First-principles data

When monoclinic C13H11NOS (P21, #4) is calculated with r2SCAN+rVV10, the average Bader charge of C is 0.09 e, the average Bader charge of H is 0.11 e, the average Bader charge of O is -1.26 e, the average Bader charge of N is -1.36 e and the average Bader charge of S is 0.26 e.

We ran r2SCAN+rVV10 on ZnRe2O8·4H2O (P-1) and found that its average Bader charge of Zn is 1.47 e, its average Bader charge of Re is 2.95 e, its average Bader charge of O is -1.04 e and its average Bader charge of H is 0.64 e.

When hexagonal Mg2Co12P7 (P-6, #174) is calculated with r2SCAN, the average Bader charge of Mg is 1.69 e, the average Bader charge of Co is 0.10 e and the average Bader charge of P is -0.66 e.

We ran r2SCAN+U+rVV10 on triclinic CoC8O4F4·4H2O (P-1, #2) and found that its average Bader charge of Co is 1.48 e, its average Bader charge of H is 0.63 e, its average Bader charge of C is 0.77 e, its average Bader charge of O is -1.25 e and its average Bader charge of F is -0.68 e.

We ran r2SCAN on V2Cr4C3P3 (C2/c) and found that its average Bader charge of V is 1.43 e, its average Bader charge of Cr is 1.18 e, its average Bader charge of C is -1.58 e and its average Bader charge of P is -0.94 e.

We ran r2SCAN on tetragonal CaSc (P4/nmm, #129) and found that its average Bader charge of Ca is 0.97 e and its average Bader charge of Sc is -0.60 e.

We ran r2SCAN on orthorhombic Sm3Co6Sn5 (Immm, #71) and found that its average Bader charge of Sm is 1.46 e, its average Bader charge of Co is -0.34 e and its average Bader charge of Sn is -0.47 e.

When orthorhombic BaSrAuGa (Amm2, #38) is calculated with r2SCAN, the average Bader charge of Ba is 1.10 e, the average Bader charge of Sr is 1.31 e, the average Bader charge of Au is -1.55 e and the average Bader charge of Ga is -0.85 e.

When LiCuScF6 (P42nm) is calculated with r2SCAN+U, the average Bader charge of Li is 0.92 e, the average Bader charge of Cu is 1.48 e, the average Bader charge of Sc is 2.26 e and the average Bader charge of F is -0.78 e.

When Ag2ZnAlSe4 (I-4) is calculated with r2SCAN+rVV10, the average Bader charge of Ag is 0.37 e, the average Bader charge of Zn is 0.82 e, the average Bader charge of Al is 2.22 e and the average Bader charge of Se is -0.94 e.

When tetragonal SrZn3Al4 (P4/mmm, #123) is calculated with r2SCAN, the average Bader charge of Sr is 1.34 e, the average Bader charge of Zn is -1.50 e and the average Bader charge of Al is 0.79 e.

We ran r2SCAN+rVV10 on trigonal AcPaHfS6 (P-31c, #163) and found that its average Bader charge of Ac is 2.19 e, its average Bader charge of Pa is 2.38 e, its average Bader charge of Hf is 2.27 e and its average Bader charge of S is -1.14 e.